With DFT-HSE06, we obtain for As in place of Ge or Si at the interface of NiSi0.5Ge0.5(010) on Si0.5Ge0.5(001) (1.62×10¹⁴ per cm²) (remark: a nearly equal site gives another shift; the reference site may not be converged; an idealized interface; the same calculation in r2SCAN failed its lab check) a ΔE_seg (Si0.5Ge0.5 bulk → interface) of -0.73 eV, a ΔE_seg (NiSi0.5Ge0.5 bulk → interface) of -0.28 eV and an E(dopant in NiSi0.5Ge0.5) − E(dopant in Si0.5Ge0.5) of -0.44 eV. Calculations on Ca3Ga4Ge2 [P-62m] with DFT-r2SCAN yield a wavelength of the dip in reflectivity of 670 nm and a reflectance at the dip of 57 %. Calculations on Hf2PtAu3 [P4mm] with DFT-r2SCAN yield a K_0 of 183 GPa. Calculations on Fe10Al6B [P-31m] with DFT-r2SCAN yield a maximum on-site magnetic moment of 2.54 Bohr magnetons, a magnetic polarization J of 1.30 T, an absolute value of the spin polarization at E_F of 49 % and an energy gain of the FM state over the most stable alternative spin configuration of 106 meV per magnetic atom. Calculations on TaS2 [R3m] (layer: kind 1 of 2) with r²SCAN+rVV10 yield an E_exf of 24.3 meV/Å^2, a per-atom exfoliation energy of 78 meV atom⁻¹, a single-layer electronic density of states at the Fermi energy of 0.47 per eV per atom, a single-layer work function Φ of 5.16 eV and a single-layer thickness (outermost atoms, center to center) of 3.04 Å. Calculations on Sr2YRh9 [R-3m] with DFT-r2SCAN yield a K_0 of 143 GPa. Calculations on La6Bi3SbSe2 [C2/m] with r²SCAN+rVV10 yield a barycentre of the filled part of the Se 4p band referenced to the Fermi energy of -4.24 eV. With r²SCAN+rVV10, we obtain for the PtPb3Bi(210) surface [P42/mnm] (terminated by Pb over Pb and 2 Pb) an E_vac − E_F of 3.89 eV. With DFT-r2SCAN, we obtain for Pt3AlO2 [P3m1] a V/N of 12.0 Å3/atom. With r²SCAN+U, we obtain for ZnWO4 [Cmcm] an E_form of -2.01 eV per atom. In experiments on ZnWO4 (P2/c), the formation enthalpy is -293 kcal/mol (298 K). With DFT-r2SCAN, we obtain for Sc3Rh2Ge3 [Cmcm] a ⟨ε_2^inter⟩ (800–2500 nm) of 30. With DFT-r2SCAN, we obtain for Ba2BiScO6 [Fm-3m] a dimensionless Fröhlich coupling strength for electrons of 2.05, a polaronic binding energy of a conduction electron of 125 meV, a m*_pol (electron) of 0.81 m_e, a hole Fröhlich coupling constant of 3.66, a polaron binding energy E_p (holes) of 228 meV and a polaron-renormalized hole effective mass of 4.5 m_e. Calculations on rhombohedral LaAlO3(01-12) on a tetragonal Bi2OS2(001) substrate with r²SCAN+rVV10 yield a minimum interfacial distance of 2.52 Å. Calculations on LiSn2Br6 [Pnnm] with r²SCAN+rVV10 yield a shortest Li–Br distance of 2.75 Å and a shortest Sn–Br distance of 2.82 Å. With r²SCAN+U, we obtain for Ba2Co(OH)6 [P21/c] a splitting between the top valence band and the next same-spin band of 0.01 eV. With DFT-r2SCAN, we obtain for the chalcopyrite Ga0.5Al0.5N(110) surface (terminated by GaAlN2 over GaAlN2) a γ_surf of 2.28 J/m².